Simulation summary

crystal & space group & system & functional & result \\
\hline
AgBi$_{2}$S$_{3}$Cl & #11 & (010) face, 4.0 Å slab & LDA & conduction band minimum below the vacuum level 4.07 eV \\
MgCdGe2As4 & I-4 & +2% uniaxial strain along [100] & PBEsol & lowest optical-branch frequency at the BZ center (negative for an imaginary mode) 50.01 cm⁻¹ \\
ScCu2Ge2 & I4/mmm & - & r2SCAN & lightness in the CIE L*a*b* color space 78; redness (a*) 0.00; yellowness (b*) 6; C* 6 \\
Sr$_{2}$OClF & #12 & - & r2SCAN & energy separation ΔE to the next valence band 0.00 eV \\
Ga2GeO4 & Ama2 & electrons & HSE06 + spin-orbit coupling & absolute Seebeck coefficient S(T = 600 K) at doping level N = 1e+18 cm⁻³ -744 μV/K; absolute Seebeck coefficient S(T = 600 K) at doping level N = 1e+19 cm⁻³ -546 μV/K; absolute Seebeck coefficient S(T = 600 K) at doping level N = 1e+20 cm⁻³ -351 μV/K; absolute Seebeck coefficient S(T = 600 K) at doping level N = 1e+21 cm⁻³ -175 μV/K \\
tantalum monosulfide (TaS) & #129 & (113) face & r2SCAN+rVV10 & surface formation energy 0.51 J m⁻² \\
Au$_{4}$SnSb$_{3}$ & #44 & - & r2SCAN & density of states at the Fermi level with spin-orbit coupling 0.37 per eV per atom \\
CoPt$_{2}$Cu$_{2}$Al & #42 & pressure: 12 GPa & EV93 & average DOS within approximately ±0.2 eV of the Fermi level 0.763 states/eV per atom; spin polarisation near the Fermi level -29.06 %; highest spin magnetic moment among all atomic sites 1.294 Bohr magnetons \\